Calculated properties

Na2PmHoS4 in P2/m by r2SCAN => average volume per atom 23.2 Å³/atom
LaPdAl4 in Cmcm, (010) face, terminated by 2 Al over Al by r2SCAN => work function 4.18 eV
MgAlF5 in Immm by r2SCAN => Al 3p orbital occupancy per atom 0.5, normalized first moment of the occupied Al 3p projected density of states about the VBM -3.54 eV, F 2p orbital occupancy per atom 5.7, normalized first moment of the occupied F 2p projected density of states about the VBM -2.01 eV
C16H20N10O8Zn in P-1 by r²SCAN+rVV10 => ΔE(VB1–VB2) 0.08 eV
KMoN2 in C2/c by r²SCAN+rVV10 => computed VBM–CBM gap 0.11 eV
η-Ta2N3, dilute Sc-for-Ta substitution by r2SCAN (remark: Another defect let the crystal relax to a form that is 3 meV per atom lower, so the crystal may be unstable, though in a metal so small a gain may come from the sampling of k-points) => enthalpy of solution at saturation 0.93 eV, solute misfit volume 1.4 Å³ per solute atom
hafnium indium carbide MAX phase by r2SCAN => unscreened plasma frequency 4.2 eV, r.m.s. band velocity at the Fermi level 0.71 ×10⁶ m/s, D(EF) including both spins 0.24 per eV per atom, electron–phonon mass-enhancement parameter λ 0.17, λtr 0.20, energy below which phonons contribute 50% of the transport coupling constant λtr 16 meV
glassy Nb0.89Ge0.11O2.445 by r²SCAN with HSE06's shift (remark: a learned potential made the glass) => computed Tauc gap 4.160 eV
SnF3(100) (Fm-3m) with a NaBr(110) (Fm-3m) overlayer, lattice match 2 by r²SCAN+rVV10 with HSE06 band edges => valence band discontinuity ΔEv (positive if higher in NaBr) 0.0708 eV, conduction band discontinuity ΔEc (positive if higher in NaBr) 1.44 eV
MgNi3Ge2 in P6_3/mmc by r2SCAN => 3d-projected local density of states at the Fermi level per eV per nickel atom 0.54, 4s-projected local density of states at the Fermi level per eV per germanium atom 0.088, 4p-projected local density of states at the Fermi level per eV per germanium atom 0.30
LiMoBr6 in C2/m by r²SCAN+U+rVV10 => magnetic moment 0.12 μ_B/atom
ScAg2Zn in F-43m by r2SCAN => volume-specific absorption cross-section σ_abs/V of a small sphere in H₂O (400–700 nm) 29 μm²/μm³, volume-specific absorption cross-section σ_abs/V of a small sphere in H₂O (700–1350 nm) 5.3 μm²/μm³